DFT results

[r2SCAN with HSE06 band edges] CdZn3Se4 (P-43m, cubic), Se antisite on the Cd site (Se_Cd) (remark: further charges may be stable): (+1/+2) defect level above the top of the valence band = 0.29 eV, (+1/+2) defect level below the bottom of the conduction band = 1.81 eV, (0/+1) defect level above the top of the valence band = 0.66 eV, (0/+1) defect level below the bottom of the conduction band = 1.44 eV, (-2/0) defect level above the top of the valence band = 1.80 eV, (-2/0) defect level below the bottom of the conduction band = 0.30 eV
[HSE06] AgCuAl2S4 (I-42m, tetragonal), Ag-site Sr (Sr_Ag): (0/+1) defect level above the top of the valence band = 2.52 eV, (0/+1) defect level below the bottom of the conduction band = 0.06 eV
[r2SCAN] 3C-SiC, Si-site vanadium: (0/+1) defect level above the top of the valence band = 1.09 eV, (-1/0) defect level above the top of the valence band = 1.85 eV
[r2SCAN] cubic diamond (C), H–Si complex (H_i–Si_C) (remark: Si_C–H_i(0) is lower with its parts further apart): (0/+1) defect level above the top of the valence band = 1.48 eV, (-1/0) defect level above the top of the valence band = 3.21 eV
[HSE06] 2H-CuAlO2 (P63/mmc, hexagonal), interstitial Al (Al_i) (remark: further charges may be stable): (+1/+3) defect level above the top of the valence band = 1.20 eV, (+1/+3) defect level below the bottom of the conduction band = 2.29 eV, (0/+1) defect level above the top of the valence band = 2.65 eV, (0/+1) defect level below the bottom of the conduction band = 0.84 eV, (-1/0) defect level above the top of the valence band = 3.08 eV, (-1/0) defect level below the bottom of the conduction band = 0.41 eV
[HSE06] WO2Cl2 (Pmc21, orthorhombic), Cl-site S (S_Cl) (remark: further charges may be stable): (+1/+3) defect level above the top of the valence band = 1.62 eV, (+1/+3) defect level below the bottom of the conduction band = 1.58 eV, (-1/+1) defect level above the top of the valence band = 2.15 eV, (-1/+1) defect level below the bottom of the conduction band = 1.05 eV
[HSE06] CaAgP (P-62m), Ag on Ca's site: (-1/0) defect level above the top of the valence band = 0.02 eV, (-1/0) defect level below the bottom of the conduction band = 0.13 eV
[r2SCAN with HSE06 band edges] zincblende GeSi, Ge-site Au (Au_Ge) (remark: further charges may be stable): (-1/0) defect level above the top of the valence band = 0.51 eV, (-1/0) defect level below the bottom of the conduction band = 0.58 eV, (-2/-1) defect level above the top of the valence band = 1.03 eV, (-2/-1) defect level below the bottom of the conduction band = 0.07 eV
[HSE06] amorphous SiO2, holes trapped by the film itself, mean over sites (remark: this method failed its lab check; a learned potential made the glass; HSE06 spreads holes too much in silica; often metastable): (+1/+2) defect level above the top of the valence band = -1.05 eV, (+1/+2) defect level below the bottom of the conduction band = 8.53 eV, (0/+2) defect level above the top of the valence band = -0.54 eV, (0/+2) defect level below the bottom of the conduction band = 8.02 eV
[HSE06] C18H6F6N2O4 (P21/c, monoclinic), O vacancy (V_O), site 4e at 0.18 0.66 0.31: (-1/0) defect level above the top of the valence band = 2.86 eV, (-1/0) defect level below the bottom of the conduction band = 0.53 eV
[r2SCAN with HSE06 band edges] SrB2S4 (P21/c, monoclinic), Sr vacancy (V_Sr): (0/+2) defect level above the top of the valence band = 0.51 eV, (0/+2) defect level below the bottom of the conduction band = 3.31 eV, (-2/-1) defect level above the top of the valence band = 1.09 eV, (-2/-1) defect level below the bottom of the conduction band = 2.73 eV
[DD-RSH-CAM] BaHf(BO3)2 (R-3c), K on Ba's site (remark: further charges may be stable): (-1/0) defect level above the top of the valence band = 1.88 eV, (-1/0) defect level below the bottom of the conduction band = 6.80 eV